First-principles data

Task: estimate the r2SCAN+rVV10 result for Ba6Sb2I3Cl (C2/m).
Answer: computed band gap including spin-orbit coupling 0.00 eV

Task: estimate the r2SCAN meta-GGA result for tetragonal Sn4ZnPd3La2 (100) (P-4m2, No. 115) (top layer LaPd2Sn2, then LaPdZnSn2).
Answer: work function Φ 4.1 eV

Q: What does r2SCAN meta-GGA give for tetragonal Cu4ZrSi2 (P4_2/mnm, No. 136)?
A: The interband ε_2 averaged over 800–2500 nm is 37.

Task: estimate the SevenNet-0 (machine-learned potential) result for CaMgAu2Sn (I-4m2).
Answer: frequency of the lowest Γ-point optical mode (negative values denote imaginary frequencies) 35.69 cm^-1

Q: What does r2SCAN meta-GGA give for orthorhombic Si (silicon) (P222_1, No. 17)?
A: The shear modulus of elasticity is 59.5 GPa, the E is 146 GPa, the ν is 0.23, the mass density is 2.25 g cm⁻³, the bulk modulus (K) is 90.0 GPa and the universal elastic anisotropy (A_U) is 0.14.
In the lab, Si (Fd-3m) shows a shear modulus of 64.5 GPa. In the lab, Si (amorphous) shows a density of 2.3 g/cm³ (298 K). In the lab, Si (cubic diamond, Fd-3m) shows a bulk modulus of 98 GPa (298 K). In the lab, Si (diamond cubic, Fd-3m) shows a Young's modulus of 179 GPa (298 K). In the lab, Si (diamond, Fd-3m) shows a Poisson's ratio of 0.27 (single crystal, 300 K).

Task: estimate the r2SCAN+rVV10 result for the tetragonal BaSrTi2O6(110) [perovskite (100)]/tetragonal PrOBr(001) interface.
Answer: work of separation 0.53 J/m², shortest interatomic distance across the interface 2.82 Å and interface dipole potential 0.90 eV

Task: estimate the r2SCAN+U result for rhombohedral Ni2HgTeO6 (R3, No. 146).
Answer: Bader volume averaged over Hg sites 17.2 Å3, Bader volume averaged over Ni sites 9.1 Å3, Bader volume averaged over Te sites 9.1 Å3 and Bader volume averaged over O sites 11.8 Å3

Task: estimate the r2SCAN meta-GGA result for Sc3GaN4 (P3m1) (remark: the magnetic order is undecided).
Answer: magnetization M 0.0 μ_B/atom

Q: What does HSE06 hybrid DFT give for BiAlTeCl4 (I-4)?
A: The optical dielectric constant is 3.87, the real part of the refractive index is 1.97, the birefringence δ is 0.014, the reflectance R (hν < E_g) is 0.106 and the clamped-ion polarisability is 24.9 Å³ per formula unit.

Q: What does HSE06, corrected for spin-orbit coupling give for HgCdSBr (Cmmm)?
A: The E_form is -0.3 eV/atom.

Q: What does r2SCAN+rVV10 with HSE06 band edges give for the H interstitial in monoclinic SrPTe3 (P2_1/c, No. 14)?
A: The E_ZPL (electron capture, initial charge 0) is 1.26 eV and the Franck–Condon shift for electron capture at charge 0 is 1.09 eV.

Task: estimate the HSE06 hybrid DFT result for triclinic LaO2 (P-1, No. 2).
Answer: maximum absolute site-projected moment within O spheres 0.31 μB